{"formula": "SrCoSbO5", "sg": "C2/c", "xc": "r2SCAN+U", "field gradient Vzz (Sr) [×10²¹ V/m²]": 12.3, "field gradient's asymmetry (Sr)": 0.01, "quadrupole coupling size (Sr) [MHz]": 90.7, "highest NQR line (Sr) [MHz]": 15.1, "field gradient Vzz (Co) [×10²¹ V/m²]": -15.0, "field gradient's asymmetry (Co)": 0.43}